Simulation summary

| formula | symmetry | method | shear modulus [GPa] | Young's modulus [GPa] |
|---|---|---|---|---|
| Hf2ReRu3Si2 | Pn-3m | GGA-PBE | 86 | 230 |
| MgMnSi2O6 | No. 15 | r2SCAN+U | 64 | 161 |
| La2CoSnO6 | No. 14 | r2SCAN+U | 64 | 168 |
| sodium antimonite | No. 15 | r²SCAN | 21.9 | 55 |
| CsCo2NbO6 | No. 12 | r2SCAN+rVV10 | 28 | 74 |
| antiperovskite Ni3ZnC | - | r²SCAN | 62 | 169 |
| NaCl-type lutetium monosulfide | - | GGA-PBE | 42.3 | 112 |
| Tl2PdSe2 | Pbam | r2SCAN+rVV10 | 11 | 31 |
| Ni2AuSn4 | No. 166 | r²SCAN | 43 | 113 |
| MgNi3O4 | Pm-3m | r²SCAN | 112 | 284 |
| YGa2 | No. 141 | r²SCAN | 56 | 138 |
| BaP2N4 | No. 182 | GGA-PBE | 84.6 | 212 |